Formula; Symmetry; Method; Result
Pd12CuSn3; P4/mmm; MACE-MPA-0 (machine-learned potential); "cell volume V (16 atoms) 259.5 Å³; volume per atom 16.22 Å³"
MgAg2Cd; Fm-3m; MACE-MPA-0 (machine-learned potential); "cell volume V 302.1 Å³; number of atoms in the cell 16"
KF; Fm-3m; PBE; cell volume V (Z = 4) 159.4 Å³
Co3Ge; Pm-3m; PBEsol; "cell volume V 43.37 Å³; number of atoms in the cell 4; volume per atom 10.84 Å³"
Ti6TaAl5; Cmmm; r2SCAN; cell volume V (24 atoms) 390.5 Å³
MgZnCd2O4; Amm2; PBEsol; "cell volume V 222.6 Å³; number of formula units Z 2"
Cs2Mo3Te4; Pm-3m; r2SCAN; "cell volume V 657.9 Å³; number of formula units Z 2; volume per atom 36.55 Å³"
Re3Rh; P6_3/mmc; r2SCAN; "cell volume V 115.0 Å³; number of atoms in the cell 8"
arsenopyrite-type IrN2; -; r2SCAN; "cell volume V 109.9 Å³; number of formula units Z 4"
Zr4Nb5MoAl2; Amm2; r2SCAN; cell volume V (Z = 2) 462.7 Å³
NbRuCu; I4mm; SevenNet-l3i5 (machine-learned potential); cell volume V (6 atoms) 88.03 Å³
Bi2Te3; R-3m; MACE-MPA-0+D3(BJ) (machine-learned potential); cell volume V (hexagonal axes, Z = 3) 508.2 Å³
CsTlGeCl5Br; Imm2; PBEsol; "cell volume V 508.0 Å³; number of atoms in the cell 18; volume per atom 28.22 Å³"
Sc5Bi2As; Pnma; r2SCAN; "cell volume V (32 atoms) 733.8 Å³; volume per atom 22.93 Å³"
Li2SnSTe2; P3m1; PBEsol; "cell volume V 136.8 Å³; number of atoms in the cell 6"
BaSrTi2O6; I4mm; PET-OMAD-S+D3(BJ) (machine-learned potential); cell volume V (20 atoms) 238.9 Å³